r2SCAN meta-GGA gives a (113)-oriented surface of Sn₂Ni₂Mg (space group Pmmn) (no spin) a work function of 4.32 eV.
r2SCAN meta-GGA predicts that a (100)-oriented surface of RuY₃Ge₂ (space group Pnma) has a work function of 3.33 eV.
optB88-vdW gives a (111)-oriented surface of Al₂Rh₆B (space group Fm3̄m) (9.0 Å film) a work function of 5.18 eV.
r2SCAN meta-GGA gives the (30-1) surface of HfTa3N6 (space group P21/m) a work function of 4.76 eV.
r2SCAN+rVV10 predicts that a (001)-oriented surface of Sn₃ZnSb₂ (space group Pmma) has a work function of 4.70 eV.
HSE06 hybrid DFT predicts that a (001)-oriented surface of Sn₅AuP₄ (space group I4/mmm) (13.8 Å film) has a work function of 4.08 eV.
r2SCAN meta-GGA gives the (10-10) surface of ThFe5 (space group P6/mmm) (ending in ThFe over Fe) a work function of 3.13 eV.
vdW-DF-cx gives the (101) surface of VIr3In2 (space group P4/mmm) (11.2 Å film) a work function of 4.08 eV.
DFT (PBEsol) predicts that the (110) surface of Ca3Co4Ga2 (space group C2/m) (7.6 Å film) has a work function of 3.34 eV.
r2SCAN meta-GGA gives a (0001)-oriented surface of Hg₃Li (space group P6₃/mmc) (Hg3Li termination above Hg3Li) a work function of 3.88 eV.
r2SCAN meta-GGA gives a (112̄0)-oriented surface of VTa₂C₂ (space group R3̄m) (7.7 Å film) a work function of 3.51 eV.
r2SCAN meta-GGA gives a (113)-oriented surface of Pd₄Ge (space group P1̄) a work function of 4.89 eV.